Compound  Space group  Case  Functional  Remark  Result  lab value
IrSnS4  #10  two-dimensional (2D) nanosheet, 2 layers  HSE06+D3(BJ)  -  calculated smallest valence-to-conduction band gap at the same k-point 1.356 eV  -
SrCo2O4  Pnma  (011) surface, no spin  DFT (r2SCAN)  -  γ_surf 1.4 J/m2  -
NaAlAsH  P63mc  -  DFT (r2SCAN)  -  dNN(Al–H) 1.66 Å; dNN(Al–As) 2.45 Å; dNN(Na–H) 2.45 Å  -
PbS  #63  -  hybrid DFT (HSE06)  -  calculated direct gap Eg^dir 1.61 eV  PbS (rocksalt, Fm-3m): smallest direct gap 0.41 eV (300 K, direct)
C16H20Mo6N6O22Zn  P-1  -  r2SCAN+rVV10  -  E_exf 38.5 meV Å⁻²; E_exfoliation 42 meV/atom; single-layer ionization energy (IE) 5.43 eV; single-layer electron affinity 2.54 eV  -
ordered BaHf0.5Ti0.5O3  #99  -  DFT (r2SCAN)  signs depend on the cell's orientation  linear EO (Pockels) coefficient r51 10.6 pm/V; linear EO (Pockels) coefficient r33 4.40 pm/V; linear EO (Pockels) coefficient r13 3.35 pm/V  -
NiGeTe  #31  -  DFT (r2SCAN)  -  elastic stiffness constant C44 70.5 GPa; elastic stiffness constant C55 44.4 GPa; elastic stiffness constant C66 65.2 GPa  -
cubic Y2O3  -  C at the Y position (C_Y), site 24d at 0.28 0 0.25  DD-RSH-CAM  -  0–0 transition energy for hole capture starting from charge state -2 6.36 eV; Franck–Condon relaxation energy on hole trapping by the -2 charge state 1.62 eV; ⟨ħω⟩ (h⁺ capture, initial q = -2) 103 meV; Huang–Rhys factor S (lower bound, hole capture, q = -2) 15.7; classical activation energy for non-radiative capture of a hole by the defect with charge -2 3.47 eV; emission maximum assuming radiative hole capture by a center of charge -2 4.74 eV  -
C4H8Br4O2Sn  #60  -  r2SCAN+rVV10  -  Sn 5s electron count per atom (filled states) 1.1; barycentre of the filled part of the Sn 5s band referenced to the valence band edge Ev -7.47 eV; Sn 5p electron count per atom (filled states) 1.2; barycentre of the filled part of the Sn 5p band referenced to the valence band edge Ev -3.09 eV; H 1s electron count per atom (filled states) 0.7; barycentre of the filled part of the H 1s band referenced to the valence band edge Ev -5.04 eV  -
Cd2AlTaO6  P21/c  -  DFT (r2SCAN)  -  calculated direct gap Eg^dir 3.13 eV; calculated band-gap energy (incl. SOC) 3.13 eV  -
Fdd2 Ba3P4(110) on P63mc InN(11-20)  -  -  r2SCAN+rVV10  -  work of separation (WoS) 1.10 J/m2; minimum interfacial distance 2.56 Å; interface dipole barrier -1.66 eV  -
RaZn2Si2O7  Cmcm  -  DFT (r2SCAN)  -  formation energy relative to the convex hull 0.0 meV/atom; atomisation energy per atom 5.46 eV per atom; density 5.08 g/cm³; spin-orbit-corrected formation energy per atom -2.657 eV per atom  -